gold selenide Au3Se2 [P-421m, tetragonal] | DFT-r2SCAN | cell volume V (10 atoms): 225.0 Å³
wurtzite-stannite Cu2CdGeS4 [Pmn21] | revPBE | cell volume V: 335.5 Å³ | number of formula units Z: 2 | volume per atom: 20.97 Å³